orthorhombic Ca2Cu2AsSb in Ama2 was studied in PBEsol, where its unit cell volume (48 atoms) equals 1003 Å³. tetragonal HfTiO4 in I-4m2 was studied in optB88-vdW, where its unit cell volume (12 atoms) equals 154.9 Å³. tetragonal RuSi2 in P4/mmm was studied in MACE-MPA-0 (machine-learned potential), where its unit cell volume equals 42.56 Å³ and its number of atoms in the cell equals 3. Within r2SCAN, rhombohedral LaY3Au4 in R-3m is found to have a unit cell volume (hexagonal axes) of 578.9 Å³ and a number of atoms in the cell of 24. Within r2SCAN, BaMo2O4 in I41/amd is found to have a unit cell volume of 404.2 Å³ and a number of formula units Z of 4. Within r2SCAN, tetragonal Pb4SiGe in P4/mmm is found to have a unit cell volume of 180.3 Å³ and a number of atoms in the cell of 6. TiB in Cmcm was studied in PBEsol, where its unit cell volume (8 atoms) equals 83.07 Å³. hexagonal SrLi6Zn4 in P-6m2 was studied in vdW-DF-C09, where its unit cell volume equals 205.8 Å³, its number of formula units Z equals 1 and its volume per atom equals 18.71 Å³. trigonal Pb3Si in P3m1 was studied in r2SCAN, where its unit cell volume equals 143.0 Å³, its number of formula units Z equals 1 and its volume per atom equals 35.76 Å³. Within RPBE, Si is found to have a unit cell volume of 167.8 Å³ and a number of atoms in the cell of 8. Within r2SCAN, Pd2AuBi in Fm-3m is found to have a unit cell volume of 291.4 Å³ and a number of formula units Z of 4. orthorhombic Ta5Nb in Pmmm was studied in PET-MAD-S 1.6 (machine-learned potential), where its unit cell volume equals 110.2 Å³ and its number of formula units Z equals 1.